According to DFT-r2SCAN, the thallium vanadium fluoride Tl2VF5 (P4/mmm, No. 123) (gap: own, wavelength: 193, thickness: 500) has a calculated absorption onset offset E_onset − Eg of 2.35 eV, a calculated Kane parameter Ep for the transition across the lowest direct bandgap of 0.00 eV, a n(193 nm) of 2.29 and a birefringence value (Δn) at λ = 193 nm of 0.063.